DFT results

Formula & Space group & Theory & Result \\
\hline
Y$_{4}$SnAsSe$_{2}$ & P2/m & r2SCAN+rVV10 & centre of gravity of the occupied As 4s states with respect to the Fermi energy -11.26 eV; number of electrons in occupied 4p states per As atom 4.0; centre of gravity of the occupied As 4p states with respect to the Fermi energy -3.15 eV; number of electrons in occupied 4p states per Se atom 4.7; centre of gravity of the occupied Se 4p states with respect to the Fermi energy -4.77 eV \\
Y$_{8}$As$_{3}$PSe$_{3}$ & R$\bar{3}$m & r2SCAN+rVV10 & centre of gravity of the occupied P 3p states with respect to the Fermi energy -3.34 eV; number of electrons in occupied 4p states per Se atom 4.6; centre of gravity of the occupied Se 4p states with respect to the Fermi energy -4.87 eV \\
Li$_{3}$PaTi$_{2}$Te$_{6}$ & C2/m & r2SCAN+rVV10 & centre of gravity of the occupied Te 5s states with respect to the Fermi energy -11.60 eV; number of electrons in occupied 5p states per Te atom 4.6; centre of gravity of the occupied Te 5p states with respect to the Fermi energy -3.25 eV \\
Sc$_{2}$V$_{4}$Si$_{3}$C$_{3}$ & C2/c & r²SCAN & centre of gravity of the occupied C 2p states with respect to the Fermi energy -4.01 eV \\